Computed values

We ran r2SCAN+rVV10 on Ba3Ge4 (Immm, no. 71) and found that its unit cell volume (14 atoms) is 421.5 Å³. We ran GGA-PBEsol on rock-salt NbC (Fm-3m) and found that its unit cell volume is 88.01 Å³ and its number of atoms in the cell is 8. When caesium hexafluorogermanate (P-3m1, no. 164) is calculated with GGA-PBEsol, the unit cell volume is 160.8 Å³ and the number of formula units Z is 1. We ran r2SCAN+rVV10 on Sn3Bi (P4/mmm, no. 123) and found that its unit cell volume is 118.2 Å³ and its number of atoms in the cell is 4. We ran r2SCAN meta-GGA on NbPtGa (F-43m, no. 216) and found that its unit cell volume (12 atoms) is 219.0 Å³ and its volume per atom is 18.25 Å³. We ran r2SCAN+rVV10 on P8O17 (P21/m) and found that its unit cell volume (50 atoms) is 610.5 Å³ and its volume per atom is 12.21 Å³. We ran GGA-PBEsol on In2CrAlO6 (R3, no. 146) and found that its unit cell volume (hexagonal axes, Z = 3) is 316.3 Å³. When Fe3Cu (Pmm2, no. 25) is calculated with GGA-PBEsol, the unit cell volume is 44.46 Å³ and the number of atoms in the cell is 4. We ran GGA-PBEsol on CoNi (Pm-3m, no. 221) and found that its unit cell volume (Z = 1) is 21.04 Å³. When CaMg7Zn16As16 (C2/m, no. 12) is calculated with r2SCANh, the unit cell volume (80 atoms) is 1538 Å³ and the volume per atom is 19.23 Å³. When diamond cubic elemental silicon is calculated with PET-OMAD-S (machine-learned potential), the unit cell volume is 160.4 Å³, the number of atoms in the cell is 8 and the volume per atom is 20.05 Å³. When Eu3Si2As4 (P21/c, no. 14) is calculated with r2SCAN+rVV10, the unit cell volume is 884.2 Å³, the number of formula units Z is 4 and the volume per atom is 24.56 Å³. When TmYAg2Te4 (Cmm2, no. 35) is calculated with r2SCAN+rVV10, the unit cell volume (16 atoms) is 461.0 Å³. When Ba2Ag2ThSe5 (C2/m, no. 12) is calculated with r2SCAN+rVV10, the unit cell volume (Z = 2) is 570.2 Å³. We ran GGA-PBE on Ti3InO6 (R3, no. 146) and found that its unit cell volume (hexagonal axes, Z = 3) is 340.2 Å³. When CuGeAsTe (Pmn21, no. 31) is calculated with HSE06 hybrid DFT, the unit cell volume is 195.8 Å³ and the number of atoms in the cell is 8.